r2SCAN, at 300 K with vibrations gives lanthanum titanium sulfide (LaTi$_4$S$_8$) (R$\bar{3}$m) a volume at 300 K with vibrations by r2SCAN of 21.97 Å³ per atom.
r2SCAN, at 300 K with vibrations gives barium titanium oxide (BaTi$_4$O$_9$) (Pmmn) a volume at 300 K with vibrations by r2SCAN of 12.60 Å³ per atom.